First-principles data

According to DFT-PBEsol, an ultrathin sheet of GeP (germanium phosphide) has a computed bandgap of 1.60 eV. According to DFT-PBEsol, L12 scandium trialuminide (+1.6% biaxial strain parallel to (111)) has a room-temperature resistivity of 7.5 μΩ-cm. At the HSE (33% exact exchange) defect energies in mass action level, SnSe, doped with 10^19.45 cm⁻³ Na, grown at 475 °C with anion share 1 (remark: in holes, at the solubility limit) shows a doping limit in cm⁻³ (log10) of 19.54. According to DFT-HSE06, BaPH (space group R3m, No. 160) has a computed bandgap of 1.50 eV. According to PBE+D3(BJ), an ultrathin sheet of MoWS$_4$ (space group C2/m, No. 12) (1 layer thick) has an energy of cleavage of 0.54 J/m2. According to PET-OMAD-S (machine-learned potential), AuTa (space group P4/mmm, No. 123) has a lowest optical phonon frequency at Γ (imaginary shown as negative) of 104.5 cm-1. According to DFT-r2SCAN, V2Nb3Ta2C7 (space group R3m) (-3% uniaxial strain along [0001]) has a density of states within about 0.4 eV of the Fermi energy of 0.396 states/eV per atom, a strain energy of 12.97 meV per atom and a σ (uniaxial, tension positive) of -13.32 GPa. At the r2SCAN+U level, Ba$_3$Fe$_2$O$_5$ (space group Immm, No. 71) shows a maximum on-site magnetic moment of 3.38 μB, a magnetization of 0.00 T and an energy advantage of parallel spin alignment over the best alternative arrangement of -90 meV per magnetic atom. At the DFT-PBE level, GaInN$_2$ (space group P$\bar{4}$m2, No. 115) shows a cell volume per atom of 14.0 Å^3/atom. According to PBE+D3(BJ), an ultrathin sheet of CaCl$_2$ (calcium chloride) (bilayer, parallel stacking, Cl over Ca) has an interlayer binding energy E$_b$ of the two sheets of 0.181 J/m2. According to DFT-PBEsol, La$_4$P$_3$Se (space group Pm$\bar{3}$m, No. 221) has a ΔH$_f$ of -1.73 eV/atom. According to DFT-r2SCAN, L12 TiZn3 (space group Pm-3m) has a computed bandgap of 0.00 eV. According to DFT-PBE, Heusler Co$_2$FeIn (space group Fm$\bar{3}$m, No. 225) has a ΔH$_f$ of 0.08 eV/atom. At the PBEsol on HSE06 bands + SOC level, B2NP (space group P-4m2) shows a direction-averaged μ$_e$ at 300 K of 420.9 cm2/V·s, an in-plane (basal) electron mobility at 300 K of 596.2 cm2/V·s, an electron mobility (∥ c, 300 K) of 70.15 cm2/V·s, an average in-plane electron mobility at 300 K (strain plane) of 596.2 cm2/V·s, an out-of-plane component of the electron mobility μ$_n$ under in-plane strain (300 K) of 70.15 cm2/V·s and a directionally averaged hole mobility at 300 K of 238.8 cm2/V·s. At the r2SCAN+rVV10 level, the (110) surface plane of NiCuH (space group P4/mmm, No. 123) (spin-unpolarized) shows a work function Φ of 4.68 eV. At the DFT-HSE06 level, SiSeS (space group Cmmm) shows a cell volume per atom of 37.1 Å^3/atom. At the DFT-r2SCAN level, HfMoN$_2$ (space group P$\bar{6}$m2, No. 187) (remark: doubtful) shows a room-temperature resistivity of 130.9 μΩ-cm. According to DFT-r2SCAN, Sc$_2$Ni$_2$Sn (space group Immm, No. 71) has a phonon-limited resistivity at 300 K along the most conductive direction (r2SCAN) of 24.54 μΩ-cm, a resistivity anisotropy ρ$_{max}$/ρ$_{min}$ (r2SCAN) of 3.82, a Ziman resistivity ρ$_e$-ph at T = 77 K (r²SCAN) of 5.82 μΩ-cm, a phonon-limited (1/ρ)(dρ/dT) at T = 300 K from r2SCAN of 0.358 % per K, a r2SCAN Drude scattering time τ at 300 K of 9.7 fs and a plasma energy ħω_p (r2SCAN) of 3.83 eV. According to r2SCAN+rVV10, LiOsAs (space group P4/nmm, No. 129) has a crystallographic density D$_x$ of 9.24 g/cm3, a formation energy with respect to competing phases of 174 meV per atom, an energy of cohesion of 4.71 eV/atom and a N(E$_F$) of 0.32 per eV per atom. At the DFT-r2SCAN level, CaPt$_5$P (space group P4/mmm, No. 123) shows a crystallographic density D$_x$ of 15.41 g/cm3, an energy of cohesion of 5.49 eV/atom and a N(E$_F$) of 0.34 per eV per atom. At the DFT-r2SCAN level, 1144-type RbSrFe$_4$As$_4$ shows a shear modulus of 25 GPa and a Young's modulus of 62 GPa. At the PW91 level, C15 MgCu$_2$ shows a ΔH$_f$ of -0.16 eV/atom. When it is measured, the formation enthalpy is -35 kJ/mol (C15). According to DFT-r2SCAN, TaRu$_3$B (space group Pm$\bar{3}$m, No. 221) has an incompressibility of 295 GPa. At the DFT-HSE06 level, RbHgGeF$_6$ (space group C2/m, No. 12) shows a ΔH$_f$ of -2.42 eV/atom.